Simulation summary

* ordered BaS0.5Te0.5 (space group Pmmn): PET-OMAD-S (machine-learned potential) conventional cell volume 294.2 Å³, number of atoms in the cell 8, volume per atom 36.77 Å³
* InTlS2 (space group R3m): r²SCAN conventional cell volume (hexagonal axes) 290.8 Å³, number of atoms in the cell 12